With r2SCAN+U, we obtain for Mn3OF5 [Cmmm] a net magnetic moment μ of 0.0 μB per atom.

With r2SCAN+U, we obtain for Ag2FeTeO6 [R-3] a net magnetic moment μ of 0.6 μB per atom.

Calculations on ThSiC2 [I-42d] with r²SCAN yield a net magnetic moment μ of 0.0 μB per atom.

With r²SCAN, we obtain for Ti6Co5Ga [Immm] a net magnetic moment μ of 0.4 μB per atom.

Calculations on Sr$_2$YAlO$_5$ [Fmmm, No. 69] with r²SCAN yield a net magnetic moment μ of 0.0 μB per atom.

Calculations on NaNi2CoF8 [Cmmm] with r2SCAN+U yield a net magnetic moment μ of 0.0 μB per atom.

With r²SCAN, we obtain for ZnAl$_8$ [I4/mmm, No. 139] a net magnetic moment μ of 0.0 μB per atom.

Calculations on MoCo$_3$ [Pmmn, No. 59] with LDA yield a net magnetic moment μ of 0.2 μB per atom.